| crystal | symmetry | case | method | remark | result |
|---|---|---|---|---|---|
| AlNi2Pd | P4/mmm | -1.5% [001] uniaxial strain | HISS | doubtful: it relaxed to a cell whose proportions differ from the given one's by over 8% | density of states within about 0.2 eV of the Fermi energy 0.357 states/eV per atom; spin polarization ratio near the Fermi energy -45.39 %; maximum spin magnetic moment on a single atom 0.646 μ_B; strain energy Es 114.1 meV/atom; σ_uniaxial (tensile > 0) 9.877 GPa |
| GaBa2O4 | I4/mmm | - | vdW-DF2 | - | density of states within about 0.2 eV of the Fermi energy 1.374 states/eV per atom |
| SnGaIrCa | Cmc21 | under 2 GPa | DFT (LDA) | - | density of states within about 0.2 eV of the Fermi energy 0.481 states/eV per atom |
| ordered Ta0.2Nb0.8 | I4/m | - | DFT (r2SCAN) | - | density of states within about 0.2 eV of the Fermi energy 1.400 states/eV per atom |
| Ba2IrAu | R3m | +1.2% biaxial strain in the (0001) plane | mTASK | doubtful: the average over energy may be far from the value at the Fermi level itself, and can even change the other way | density of states within about 0.2 eV of the Fermi energy 0.543 states/eV per atom |
| InGa3N3As | Cm | +3% biaxial strain in the (010) plane | HISS | - | density of states within about 0.2 eV of the Fermi energy 0.034 states/eV per atom; strain energy Es 24.86 meV/atom; average in-plane stress (tensile positive) 8.828 GPa |
| FeZrSr2O6 | Fm-3m | - | r2SCAN+rVV10 | doubtful: the run may have ended in a false, metastable or unconverged electronic or spin state | density of states within about 0.2 eV of the Fermi energy 0.418 states/eV per atom; spin polarization ratio near the Fermi energy -99.35 %; maximum spin magnetic moment on a single atom 1.792 μ_B |
| ZnLaSi | P4/nmm | - | WC | - | density of states within about 0.2 eV of the Fermi energy 0.921 states/eV per atom |
| TaMoN2 | Pmma | - | hybrid DFT (HSE06) | - | density of states within about 0.2 eV of the Fermi energy 0.349 states/eV per atom; polycrystalline shear modulus in the Voigt-Reuss-Hill approximation 204.5 GPa; Young's modulus E in the Hill approximation 519.9 GPa; Poisson's ratio (Voigt–Reuss–Hill average) 0.271; speed of sound (longitudinal, polycrystalline) 7.228 km/s; aggregate shear-wave velocity VS 4.050 km/s |
| CoZnTi4N2 | Amm2 | +2.4% (010) biaxial strain, out-of-plane dimension fixed | DFT (r2SCAN) | - | density of states within about 0.2 eV of the Fermi energy 0.596 states/eV per atom; strain energy Es 19.04 meV/atom; average in-plane stress (tensile positive) 9.961 GPa |
| Ga2Ni3Y | Cmmm | - | DFT (PBEsol) | - | density of states within about 0.2 eV of the Fermi energy 0.762 states/eV per atom; polycrystalline shear modulus in the Voigt-Reuss-Hill approximation 64.24 GPa; Young's modulus E in the Hill approximation 167.7 GPa; directionally averaged bare plasma frequency 5.250 eV; mean ρ0 × λ over crystal directions 8.662 10⁻¹⁶ Ω m²; Poisson's ratio (Voigt–Reuss–Hill average) 0.305 |
| CsCl-type TiNi | - | under 4 GPa | vdW-DF-cx | - | density of states within about 0.2 eV of the Fermi energy 1.365 states/eV per atom; Fermi velocity averaged over the Fermi surface 3.478 10⁵ m/s |
| TiReB2 | Amm2 | - | DFT (r2SCAN) | - | density of states within about 0.2 eV of the Fermi energy 0.405 states/eV per atom; Fermi velocity averaged over the Fermi surface 4.912 10⁵ m/s |
| RhHfGe(10-10) slab | P-62m | film thickness 22.7 Å | MS-B86bl | - | density of states within about 0.2 eV of the Fermi energy 0.619 states/eV per atom |
| indium(I) selenide (In2Se) | P-3m1 | (11-20) plane strained biaxially by -0.5% | optB86b-vdW | - | density of states within about 0.2 eV of the Fermi energy 0.299 states/eV per atom; Fermi velocity averaged over the Fermi surface 8.270 10⁵ m/s; strain energy Es 0.306 meV/atom; average in-plane stress (tensile positive) -0.317 GPa |
| rutile NbO2 | P42/mnm | on the lattice of MoO2 | DFT (PBEsol) | - | density of states within about 0.2 eV of the Fermi energy 0.752 states/eV per atom |
| CaScTeSe | R3m | on the lattice of CaYTeSe | r2SCAN-L | - | density of states within about 0.2 eV of the Fermi energy 0.661 states/eV per atom; Fermi velocity averaged over the Fermi surface 3.334 10⁵ m/s |
| Ti6CrGa5 | Immm | (001) surface, 18.0 Å film | hybrid DFT (HSE06) | - | density of states within about 0.2 eV of the Fermi energy 0.658 states/eV per atom |
| Cu5NiRh4 | P3m1 | (0001) plane strained biaxially by +0.5% | hybrid DFT (HSE06) | - | density of states within about 0.2 eV of the Fermi energy 0.413 states/eV per atom; spin polarization ratio near the Fermi energy -10.34 %; maximum spin magnetic moment on a single atom 1.192 μ_B |
| Zn5Ni4Pd | P4/mmm | - | HISS | - | density of states within about 0.2 eV of the Fermi energy 0.212 states/eV per atom |
| Al5NiCo4(110) slab | P4/mmm | film thickness 8.0 Å | HISS | - | density of states within about 0.2 eV of the Fermi energy 0.214 states/eV per atom |
| ZrPoTe | P63mc | - | HSE06+D3(BJ) | - | density of states within about 0.2 eV of the Fermi energy 0.238 states/eV per atom |
| SnInCu | P42/mmc | keeping the AuInSn lattice | DFT (LDA) | - | density of states within about 0.2 eV of the Fermi energy 0.375 states/eV per atom |
| Cd2Ni3W | P4/mmm | - | DFT (PBEsol) | - | density of states within about 0.2 eV of the Fermi energy 0.569 states/eV per atom; polycrystalline shear modulus in the Voigt-Reuss-Hill approximation 69.08 GPa; Young's modulus E in the Hill approximation 182.6 GPa; single-crystal elastic constant C11 287.9 GPa; single-crystal elastic constant C12 103.9 GPa; single-crystal elastic constant C13 136.1 GPa |
| AlNi2La2 | Immm | - | WC | - | density of states within about 0.2 eV of the Fermi energy 0.794 states/eV per atom |
| CoTi2Ge2 | P4/mbm | (100) surface, 12.1 Å film | DFT (PBEsol) | - | density of states within about 0.2 eV of the Fermi energy 0.613 states/eV per atom |
| Al2LiHf3 | P4/mmm | - | DFT (r2SCAN) | - | density of states within about 0.2 eV of the Fermi energy 0.725 states/eV per atom |
| Ga3InNAs3 | Amm2 | - | DFT (r2SCAN) | - | density of states within about 0.2 eV of the Fermi energy 0.177 states/eV per atom |
| LaAgSi | I41md | +1.2% biaxial strain in the (001) plane | DFT (r2SCAN) | - | density of states within about 0.2 eV of the Fermi energy 0.668 states/eV per atom; strain energy Es 2.649 meV/atom; average in-plane stress (tensile positive) 1.398 GPa |
| Y2Rh2Zn | C2/c | (010) surface, 8.0 Å film | hybrid DFT (HSE06) | - | density of states within about 0.2 eV of the Fermi energy 0.429 states/eV per atom |
| Ga4Ca2Sr | Immm | - | DFT (r2SCAN) | - | density of states within about 0.2 eV of the Fermi energy 0.540 states/eV per atom |
| LuAlC | Cmcm | on the lattice of YAlC | hybrid DFT (HSE06) | - | density of states within about 0.2 eV of the Fermi energy 0.084 states/eV per atom |